DFT (r2SCAN) predicts that Na3ZrV2S6 (sodium zirconium vanadium sulfide) in #12 has an E_hull of 0.0 meV per atom, an E_coh of 4.53 eV per atom and a D_calc of 3.33 g/cm^3. hybrid DFT (HSE06) gives the Sr(3d5/2) photoemission peak of SrMoO3 (strontium molybdenum oxide) in #12 a binding energy relative to the valence band maximum of 132.09 eV. DFT (r2SCAN) predicts that Y2Pt4AgGe3 (yttrium platinum silver germanide) in #115 has a calculated E_g (with SOC) of 0.00 eV. r2SCAN+U gives SrMn2F6 (strontium manganese fluoride) in #162 an incompressibility of 66 GPa.